Computed values

When BaLa2In2 in P4/mbm is calculated with DFT-r2SCAN, the PDOS(EF) of barium 5d orbitals per eV per atom of Ba is 0.67, the PDOS(EF) of lanthanum 5d orbitals per eV per atom of La is 1.12, the PDOS(EF) of lanthanum 4f orbitals per eV per atom of La is 0.18, the PDOS(EF) of indium 5s orbitals per eV per atom of In is 0.061 and the PDOS(EF) of indium 5p orbitals per eV per atom of In is 0.80.